Simulation summary

- monoclinic Ca5MgNi4 in C2/m: DFT (r2SCAN) cell volume per atom 25.1 Å³/atom
- YZr3Ru4 in R-3m: DFT (r2SCAN) wavelength of the reflectance dip 500 nm, reflectivity at the dip wavelength 46 %
- Sc3PtCu2In3 in P-62m: DFT (r2SCAN) ω_p 3.40 eV, RMS Fermi velocity 4.09 ×10⁵ m/s, product of resistivity and mean free path 18.0 ×10⁻¹⁶ Ω m², smallest principal plasma frequency 2.31 eV, max. plasma freq. 4.91 eV, product of resistivity and electron mean free path along the most favourable axis 8.95 ×10⁻¹⁶ Ω m²
- monoclinic KHfS2F in P21/m, substitutional Ba on the K site (Ba_K), Δμ at the growth limit of lowest defect ΔH_f: r2SCAN with HSE06 band edges (remark: further charges may be stable) formation energy with the Fermi level at midgap -0.86 eV
- amorphous Ge48S37Se15: DFT (r2SCAN) (remark: a learned potential made the glass) low-frequency dielectric constant 17.263
- Bi3AlSb2O11 in Pc: DFT (r2SCAN) ⟨q_Bader⟩(Bi) 2.00 e, ⟨q_Bader⟩(Al) 2.59 e, ⟨q_Bader⟩(Sb) 3.07 e, ⟨q_Bader⟩(O) -1.34 e
- tetragonal Ba2TlSbO6 in P4/mmm: MACE-MPA-0 (machine-learned potential) minimum optical phonon frequency ω_min at the Γ point (imaginary modes negative) -40.37 cm⁻¹
- monoclinic Cu2CdIn2Se5 in Cm, at a temperature of 300 K: r2SCAN+rVV10 50% thermal conductivity accumulation frequency 26 cm⁻¹, 90% thermal conductivity accumulation frequency 63 cm⁻¹